TiZrNb2Si2 (I4mm) | MACE-MPA-0 (machine-learned potential) | cell volume V: 209.2 Å³ | number of atoms in the cell: 12
half-Heusler ZrIrSb | r2SCAN | conventional cell volume (12 atoms): 253.8 Å³
Zr2V3Mn (R-3m) | r2SCAN | conventional cell volume (hexagonal axes, Z = 3): 300.4 Å³
Ba3OS2 (P-3m1) | SevenNet-0 (machine-learned potential) | volume of the unit cell (Z = 1): 175.4 Å³
Mn2Ir3Ge (P6_3/mmc) | PBEsol (remark: not the ground state) | unit-cell volume: 181.0 Å³ | number of formula units Z: 2
InAl3As4 (R3m) | PBEsol | unit cell volume (hexagonal axes): 578.3 Å³ | number of formula units Z: 3 | volume per atom: 24.09 Å³
GeBi2S2Te2 (I-4m2) | PBE | unit cell volume: 401.9 Å³ | number of atoms in the cell: 14 | volume per atom: 28.71 Å³
CeNiSb (P6_3/mmc) | r2SCAN | unit cell volume (6 atoms): 137.8 Å³
Ca5YAg3 (Amm2) | PBEsol | unit cell volume (Z = 2): 515.1 Å³
Ti6Ni7 (R-3m) | r2SCAN | volume of the conventional unit cell (hexagonal axes, Z = 3): 505.8 Å³ | volume per atom: 12.97 Å³
Li2ThGeSe3S (Pm) | PET-MAD-S 1.6 (machine-learned potential) | conventional cell volume (8 atoms): 182.3 Å³ | volume per atom: 22.79 Å³
Cd6MgS7 (R3m) | rev-vdW-DF2 | volume of the conventional unit cell (hexagonal axes, 42 atoms): 1075 Å³